Computed values

Sb2AsS2 (space group C2/m) | r²SCAN+rVV10 with HSE06 band edges (remark: only lower bounds) | n-type doping limit below the CBM: 0.12 eV